DFT results

| Compound | Space group | System | Functional | Energy difference ΔE with respect to the unstrained lattice [meV atom⁻¹] | avg. in-plane stress (+ = tension) [GPa] |
|---|---|---|---|---|---|
| BaSrY2O5 | P-1 | +1.5% biaxial strain in the (001) plane | r²SCAN | 3.351 | 2.218 |